First-principles data

At the r²SCAN level, Li₄PtHgGe₂ [P-4m2] shows an energy above hull of 0.0 meV/atom, a cohesive energy of 3.03 eV/atom, a states at Fermi level of 0.24 per eV per atom, an unenhanced Sommerfeld coefficient of 4.56 mJ/(mol K²), a density of 7.89 g/cm³ and a formation energy with spin-orbit coupling of -0.511 eV/atom. According to r²SCAN, NiIn3Sn [C2/m] has an energy above hull of 102 meV/atom, a cohesive energy of 3.04 eV/atom, a states at Fermi level of 0.44 per eV per atom, an unenhanced Sommerfeld coefficient of 5.20 mJ/(mol K²), a density of 7.66 g/cm³ and a formation energy with spin-orbit coupling of -0.021 eV/atom. At the r²SCAN level, CuZn₃ [Cmcm] shows an energy above hull of 18 meV/atom, a cohesive energy of 2.15 eV/atom, a states at Fermi level of 0.21 per eV per atom, an unenhanced Sommerfeld coefficient of 2.00 mJ/(mol K²) and a density of 8.19 g/cm³. According to r²SCAN+U+rVV10, CsFe₂Br₈ [C2/m] has an energy above hull of 97 meV/atom, a states at Fermi level of 0.12 per eV per atom, an unenhanced Sommerfeld coefficient of 3.0 mJ/(mol K²) and a density of 3.78 g/cm³.